Task: estimate the r2SCAN with HSE06 band edges result for Zr on Y's site in Y4Hf3O12 (P-1) (site 2i at 0.11 0.13 0.4) (remark: further charges may be stable).
Answer: FWHM at room temperature of the luminescence from hole capture by a centre of charge 0 0.67 eV

Task: estimate the r2SCAN with HSE06 band edges result for the H interstitial (H_i) in Ba3(AsO4)2 (#166).
Answer: FWHM at room temperature of the luminescence from hole capture by a centre of charge -1 0.76 eV

Q: What does r2SCAN with HSE06 band edges give for a native Ca interstitial (Ca_i) in CaB4S7 (#31)?
A: The FWHM at room temperature of the luminescence from hole capture by a centre of charge +1 is 0.27 eV.

Task: estimate the r2SCAN with HSE06 band edges result for a native Zr interstitial (Zr_i) in Ruddlesden–Popper Ba3Zr2O7 (remark: further charges may be stable).
Answer: FWHM at room temperature of the luminescence from hole capture by a centre of charge +3 0.67 eV

Q: What does r2SCAN with HSE06 band edges give for a Li vacancy (VLi) in KLi4NbO5 (#2) (Wyckoff 2i, at 0.16 -0.0 0.38 in direct coordinates) (remark: further charges may be stable)?
A: The spectral width of the emission at room temperature (e⁻ capture, initial q = 0) is 0.76 eV.

Q: What does r2SCAN with HSE06 band edges give for interstitial Mg in high-pressure clinoenstatite (MgSiO3) (C2/c) (remark: further charges may be stable)?
A: The FWHM at room temperature of the luminescence from hole capture by a centre of charge 0 is 0.95 eV.

Task: estimate the r2SCAN with HSE06 band edges result for a Mg vacancy (VMg) in double perovskite La2MgPtO6 (remark: further charges may be stable).
Answer: spectral width of the emission at room temperature (e⁻ capture, initial q = -1) 0.53 eV

Task: estimate the r2SCAN with HSE06 band edges result for Y on the Ta site (YTa) in B-Ta2O5 (remark: further charges may be stable).
Answer: spectral width of the emission at room temperature (e⁻ capture, initial q = -1) 0.73 eV

Q: What does HSE06 give for F on Se's site in monoclinic As2Se3 (P21/c) (site 4e at 0.13 0.62 0.6)?
A: The FWHM at room temperature of the luminescence from hole capture by a centre of charge 0 is 0.41 eV.

Q: What does HSE06 give for Ni on Ba's site in rhombohedral BaTiO3 (R3m)?
A: The spectral width of the emission at room temperature (e⁻ capture, initial q = +1) is 0.81 eV.

Task: estimate the r2SCAN with HSE06 band edges result for F on O's site in CuMgVO4 (Cmcm) (site 8g at 0.25 0.02 0.25) (remark: further charges may be stable).
Answer: FWHM at room temperature of the luminescence from hole capture by a centre of charge 0 0.46 eV

Task: estimate the HSE06 result for Mo on the Al site (MoAl) in Y3Al5O12 garnet (at (0, 0, 0), Wyckoff 16a).
Answer: FWHM at room temperature of the luminescence from hole capture by a centre of charge 0 0.73 eV

Task: estimate the r2SCAN+rVV10 with HSE06 band edges result for a Rb vacancy (VRb) in Rb3Pr3P4S16 (#2) (Wyckoff 2i, at 0.11 0.19 0.25 in direct coordinates) (remark: further charges may be stable).
Answer: spectral width of the emission at room temperature (e⁻ capture, initial q = 0) 0.48 eV

Task: estimate the r2SCAN+rVV10 with HSE06 band edges result for Li on the Mg site (LiMg) in ordered Mg0.2Cd0.8S (#160).
Answer: spectral width of the emission at room temperature (e⁻ capture, initial q = 0) 0.51 eV

Task: estimate the r2SCAN+rVV10 with HSE06 band edges result for a Mg vacancy (VMg) in ordered Mg0.125Cd0.875Te (#216) (remark: further charges may be stable).
Answer: spectral width of the emission at room temperature (e⁻ capture, initial q = -1) 0.30 eV

Q: What does r2SCAN with HSE06 band edges give for a Sc vacancy (VSc) in C-type Sc2O3 (at (0, 0, 0), Wyckoff 8a)?
A: The spectral width of the emission at room temperature (e⁻ capture, initial q = -2) is 0.68 eV.

Q: What does r2SCAN with HSE06 band edges give for N on O's site in Er2Ge2O7 (P41212) (site 8b at 0.06 0.66 0.18)?
A: The spectral width of the emission at room temperature (e⁻ capture, initial q = 0) is 0.70 eV.

Q: What does r2SCAN with HSE06 band edges give for Li on the Zn site (LiZn) in ZnPdF6 (#148) (remark: further charges may be stable)?
A: The spectral width of the emission at room temperature (e⁻ capture, initial q = 0) is 0.49 eV.

Q: What does r2SCAN with HSE06 band edges give for the As interstitial (As_i) in β-Si3N4 (remark: further charges may be stable)?
A: The spectral width of the emission at room temperature (e⁻ capture, initial q = +1) is 0.69 eV.

Task: estimate the r2SCAN with HSE06 band edges result for N on the O site (NO) in defect spinel Zn2Ti3O8 (on the 8c site with fractional coordinates (0.39, 0.39, 0.39)) (remark: further charges may be stable).
Answer: spectral width of the emission at room temperature (e⁻ capture, initial q = 0) 0.69 eV

Q: What does r2SCAN with HSE06 band edges give for C on the N site (CN) in Ba4MgSi2N6 (#70) (16f site at (0.12, 0.51, 0.12))?
A: The spectral width of the emission at room temperature (e⁻ capture, initial q = 0) is 0.46 eV.

Q: What does r2SCAN with HSE06 band edges give for Si on the vanadium site (Si_V) in α-Zn2V2O7?
A: The spectral width of the emission at room temperature (e⁻ capture, initial q = 0) is 0.57 eV.

Task: estimate the DD-RSH-CAM result for Li on Sr's site in SrGa2O4 (P21/c) (site 4e at 0.22 0.61 0.23).
Answer: spectral width of the emission at room temperature (e⁻ capture, initial q = 0) 0.80 eV

Task: estimate the r2SCAN+rVV10 with HSE06 band edges result for Sn on the In site (SnIn) in BiInSe3 (#160).
Answer: FWHM at room temperature of the luminescence from hole capture by a centre of charge 0 0.29 eV